{"formula": "P63mc KSnAs(10-10) on Pm-3m CsPbCl3(100)", "xc": "r2SCAN+rVV10", "interfacial work of separation [J/m^2]": 0.41, "smallest cross-interface atomic separation [angstrom]": 2.67, "interfacial dipole shift [eV]": -0.87}
{"formula": "Fd-3m LiZn(100) on P6/mmm AlB2(10-12)", "xc": "r2SCAN+rVV10", "interfacial work of separation [J/m^2]": 2.23, "smallest cross-interface atomic separation [angstrom]": 2.17, "contact potential difference Φ(film) − Φ(substrate) [eV]": -1.62}
{"formula": "cubic Au(110) on top of rhombohedral ZnPdF₆(123̄2), lattice match 2", "xc": "r2SCAN+rVV10", "remark": "this method failed a lab check: work of separation", "interfacial work of separation [J/m^2]": 1.05}
{"formula": "I41/a SrMoO4(001) on Fm-3m NaCl(100)", "xc": "r2SCAN+rVV10", "interfacial work of separation [J/m^2]": 0.613, "smallest cross-interface atomic separation [angstrom]": 2.26, "interfacial dipole shift [eV]": 0.689}